Calculated properties

- K2MoO4 (space group C2/m), (001) surface, ending in 2 O over KMo, from the bulk band edges: r2SCAN surface ionization energy 7.3 eV
- AgAuBr6Rb (space group P1, #1): r2SCAN+rVV10 hull distance 82 meV/atom, cohesive energy of the solid 2.45 eV atom⁻¹, calculated density 4.83 g/cm³, E_form (SOC) -0.591 eV atom⁻¹
- CoF2O2 (space group P2/c, #13): r2SCAN+U+rVV10 hull distance 8 meV/atom, calculated density 3.15 g/cm³
- Cs3AuSeS (space group R3c): r2SCAN+D3(BJ) (remark: without LO-TO splitting) highest phonon wavenumber at q = 0 (without LO–TO splitting) 334 cm-1
- O12Pb3Sn5 (space group P1, #1): r2SCAN (remark: doubtful) average electronic part of the relative permittivity 8.342, mean long-wavelength refractive index 2.888
- HfIrTa (space group Pmmn, #59): r2SCAN unscreened Drude plasma energy 4.36 eV, smallest principal value of unscreened ħω_p 2.86 eV, lowest plasmon energy 15.11 eV, Q_LSP (−ε′/ε″) at 633 nm 0.08, solar energy absorption of an opaque layer 39 %, visible light transmittance of a 10 nm film 24 %
- Janus SSeSn, point defect N_{S}: r2SCAN+rVV10 with HSE06 band edges unpaired electron number in the q = +3 state 0.00, unpaired electron number in the q = +1 state 0.00, unpaired electron number in the q = 0 state 1, unpaired electron number in the q = -1 state 0.00
- O24P6Sb3W (space group R3, #146): HSE06 computed lowest direct bandgap 1.63 eV, computed band gap with SOC 1.12 eV
- amorphous Ta52Ge27Pb21 oxide: r2SCAN+rVV10 (remark: a learned potential made the glass) mass density (ρ) 6.894 g/cm³, Young modulus 66.169 GPa, mean cation coordination number 5.325, mean bond length 2.073 Å, formation energy per atom -2.461 eV atom⁻¹
- cubic Na2S(111)/cubic InP(111)B, fit 2: r2SCAN+rVV10 with HSE06 band edges valence-band offset (Na2S minus InP) -1.76 eV, conduction-band offset (Na2S minus InP) 0.444 eV
- KS2Tb (space group R-3m, #166), point defect V_{K}, in the growth that favours it most: r2SCAN+rVV10 with HSE06 band edges (remark: further charges may be stable) defect formation energy at the valence band maximum (q = +1) 1.17 eV, defect formation energy at the valence band maximum (q = 0) 1.47 eV, defect formation energy at the valence band maximum (q = -1) 1.83 eV
- BaLa2MnS5 (space group I4/mcm), (102) surface, ending in La over S: r2SCAN magnetic moment within the atomic spheres of the uppermost Mn atoms 3.99 μ_B
- CaCrMg2N4 (space group Pmn2_1, #31): r2SCAN max. EO coefficient rij 1.83 pm/V, maximum electro-optic figure of merit n³r 23.4 pm/V, max. EO figure of merit n³r/εr (εr parallel to the field) 1.81 pm/V
- C9H11O3N (space group P1, #1): r2SCAN+rVV10 hull distance 194 meV/atom, cohesive energy of the solid 4.81 eV atom⁻¹, calculated density 1.41 g/cm³
- MgZnZr (space group P4/nmm, #129): PBEsol+SOC electronic DOS in a window of about ±0.2 eV centered on the Fermi energy 0.574 states/eV per atom
- polar orthorhombic hafnium(IV) oxide (space group Pca2_1, #29), interstitial Al diffusion, +3 charge state: HSE06 (remark: 1 of the search's elastic bands or relaxations gave no result, which could hide a lower path) energy barrier for migration along [0 0 1] 2.26 eV
- SiGe (space group P3m1): MS-B86bl mean atomic volume 21 Å³ per atom
- Zr2Ag (space group I4/mmm): r2SCAN maximum phonon energy 26 meV
- C15H17ClN2O (space group P-1, #2): r2SCAN+rVV10 2p-projected electron count per N site in the occupied bands 3.5, occupied N 2p band center relative to the valence band maximum -6.82 eV, 3p-projected electron count per Cl site in the occupied bands 5.7, occupied Cl 3p band center relative to the valence band maximum -1.84 eV
- Pd3SiSr (space group P4/nmm, #129): r2SCAN bulk modulus B0 106 GPa
- NaO3Zr (space group C2/m, #12): r2SCAN average electronic part of the relative permittivity 3.558, mean long-wavelength refractive index 1.886
- Al2PAs (space group Pmc21), at 6 GPa: PBEsol lowest ω_opt(Γ) (< 0 if imaginary) 59.71 cm-1, lattice thermal conductivity at 300 K, averaged over x, y and z 30.24 W/(m K), Tr(κL)/3 at 300 K with zero isotopic mass variance 30.24 W/(m K)
- Pd4Sc3Zr (space group R-3m, #166): r2SCAN ΔHf -0.8 eV atom⁻¹
- O6ScSr2Ta (space group C2/m, #12): r2SCAN hull distance 0.0 meV/atom, cohesive energy of the solid 6.76 eV atom⁻¹, calculated density 6.30 g/cm³, E_form (SOC) -3.500 eV atom⁻¹